1. SnCoMn2 (#216), biaxially strained by +2% in the (111) plane, cell otherwise fixed: PBEsol+DMFT max. long-lived d moment (PM state) 3.649 μB, max. instantaneous d moment 3.781 μB
2. beta-MnNi, +1.5% [001] uniaxial strain: PBEsol+DMFT max. long-lived d moment (PM state) 3.638 μB, max. instantaneous d moment 3.769 μB
3. MoAs2 (#205): PBEsol+DMFT max. long-lived d moment (PM state) 2.035 μB, max. instantaneous d moment 2.584 μB
4. HfV3 (Fm-3m): PBEsol+DMFT max. long-lived d moment (PM state) 0.764 μB, max. instantaneous d moment 2.071 μB, QP mass enhancement 1.543
5. GaFe2AgTe4 (#121): PBEsol+DMFT max. long-lived d moment (PM state) 3.810 μB, max. instantaneous d moment 3.845 μB
6. CoTeI (#11), 2D sheet, 1 ML: PBEsol+DMFT max. long-lived d moment (PM state) 0.023 μB, max. instantaneous d moment 1.340 μB
7. Al3TiN4 (#139), Pb on the Ti site (Pb_{Ti}), with 20% lead: PBEsol+DMFT max. long-lived d moment (PM state) 0.386 μB, max. instantaneous d moment 1.406 μB
8. Ni3FeMn2 (#123): PBEsol+DMFT max. long-lived d moment (PM state) 2.304 μB, max. instantaneous d moment 2.866 μB
9. Au4Co16TiSc3 (#215): PBEsol+DMFT max. long-lived d moment (PM state) 0.829 μB, max. instantaneous d moment 1.630 μB, QP mass enhancement 2.384
10. Sc2MnAgC (P4/mmm), +2.25% shear strain between [001] and [110]: PBEsol+DMFT max. long-lived d moment (PM state) 2.536 μB, max. instantaneous d moment 2.963 μB
11. PtCuO3 (#148): PBEsol+DMFT max. long-lived d moment (PM state) 0.926 μB, max. instantaneous d moment 0.979 μB
12. Pd3MnLa2P4 (#115): PBEsol+DMFT (remark: not the ground state) max. long-lived d moment (PM state) 3.280 μB, max. instantaneous d moment 3.480 μB
13. Ni8MoCr (#83): PBEsol+DMFT max. long-lived d moment (PM state) 0.955 μB, max. instantaneous d moment 2.343 μB, QP mass enhancement 1.651
14. WMoRuCo (Pmm2): PBEsol+DMFT max. long-lived d moment (PM state) 0.246 μB, max. instantaneous d moment 1.772 μB, QP mass enhancement 1.226
15. Au5Mo (#10): PBEsol+DMFT max. long-lived d moment (PM state) 2.055 μB, max. instantaneous d moment 2.672 μB
16. Ta2TiC2 (#71): PBEsol+DMFT max. long-lived d moment (PM state) 0.091 μB, max. instantaneous d moment 1.559 μB, QP mass enhancement 1.048
17. W3Nb (#71), pressurized to 8 GPa: PBEsol+DMFT max. long-lived d moment (PM state) 0.048 μB, max. instantaneous d moment 1.697 μB, QP mass enhancement 1.017
18. Ga2PdF8 (#12): PBEsol+DMFT max. long-lived d moment (PM state) 1.885 μB, max. instantaneous d moment 1.913 μB
19. InRh2Mn (#123), biaxially strained by -1% in the (001) plane: PBEsol+DMFT max. long-lived d moment (PM state) 3.888 μB, max. instantaneous d moment 4.006 μB
20. RuCoCuAl (P4mm): PBEsol+DMFT max. long-lived d moment (PM state) 0.506 μB, max. instantaneous d moment 1.497 μB, QP mass enhancement 1.598
21. Ni3Nb (#69): PBEsol+DMFT max. long-lived d moment (PM state) 0.047 μB, max. instantaneous d moment 1.744 μB, QP mass enhancement 1.267
22. VCuAl (P4/nmm): PBEsol+DMFT max. long-lived d moment (PM state) 0.240 μB, max. instantaneous d moment 1.893 μB, QP mass enhancement 1.224
23. Ag3Ni12Fe (#123): PBEsol+DMFT max. long-lived d moment (PM state) 2.437 μB, max. instantaneous d moment 2.682 μB
24. CrAlZr6O2 (#38), pressurized to 2 GPa: PBEsol+DMFT max. long-lived d moment (PM state) 0.679 μB, max. instantaneous d moment 2.224 μB, QP mass enhancement 1.157
25. Fe2AlS2 (I4/mmm), on the lattice of Fe2TlS2: PBEsol+DMFT max. long-lived d moment (PM state) 0.226 μB, max. instantaneous d moment 1.827 μB, QP mass enhancement 1.351
26. Ni2ZrSi2 (#139), biaxial ε∥ = +1%, (001) plane: PBEsol+DMFT max. long-lived d moment (PM state) 0.048 μB, max. instantaneous d moment 0.965 μB, QP mass enhancement 1.134
27. MnY4Ge8 (#25): PBEsol+DMFT max. long-lived d moment (PM state) 2.061 μB, max. instantaneous d moment 2.645 μB